At the r²SCAN level, rhombohedral NaBiS₂ (R-3m, rhombohedral) (on the lattice of NaDyS2) shows a lowest optical phonon at the zone centre (negative if imaginary) of 92.44 cm⁻¹.